Simulation summary

AgAu4In (Cmmm) | r2SCAN | shortest Ag–Au bond length: 2.88 angstrom | shortest Au–In bond length: 2.88 angstrom
Tl3SbS4 (P-1), (001) surface, ending in Tl over S, from the bulk band edges | HSE06 | surface electron affinity: 3.17 eV
B2 YRh (Pm-3m) | revPBE | magnetization M: 0.00 μB per atom
K2NaTlBr4 (P2/m) | r2SCAN+rVV10 shifted to the HSE06 gap | n(0): 1.78 | optical permittivity ε_opt: 3.18 | n at 589 nm: 1.83 | long-wavelength birefringence: 0.021 | birefringence at 589 nm: 0.024 | constringence: 25
Ca23Ge4VO32 (Cmmm, orthorhombic) | HSE06 | calculated bandgap: 2.04 eV
zinc telluride (P6422, hexagonal), (10-10)-plane biaxial strain: -3% | GW (G0W0@HSE06) | calculated bandgap: 1.46 eV; vs observed: unstrained ZnTe (sphalerite, F-43m): band gap 2.25 eV (at Γ)
SrAgNaBr4 (Imma, orthorhombic) | r2SCAN+rVV10 | E_above_hull: 58 meV per atom | cohesive energy of the solid: 3.36 eV/atom | density: 4.06 g cm⁻³
titanium tritelluride (P21/m, monoclinic) | r2SCAN+rVV10 | magnetization M: 0.00 μB per atom
PdIr3Ca2As4 (P-4m2, tetragonal) | r2SCAN | partial DOS of Ca 3d states at EF per eV and Ca atom: 0.23 | partial DOS of Ir 5d states at EF per eV and Ir atom: 0.46 | partial DOS of Pd 4d states at EF per eV and Pd atom: 0.34 | partial DOS of As 4s states at EF per eV and As atom: 0.026 | partial DOS of As 4p states at EF per eV and As atom: 0.29
In2Ag2TeS3 (C2, monoclinic), mobile holes (h⁺) | HSE06+SOC | (PF/τ)_max (300 K, abs(S) ≥ 100 μV/K): 8.0 ×10¹⁰ W/(m K² s)
Mg2AsN3 (Cmc21, orthorhombic), magnesium antisite on the arsenic site | r2SCAN with HSE06 band edges | N_unpaired (q = -2): 1 | N_unpaired (q = -3): 0.00
B3 beryllium selenide, phosphorus on the beryllium site, substitution level 1/27 | LDA (remark: doubtful: it includes the strain energy of another functional's geometry) | substitutional energy: 4.89 eV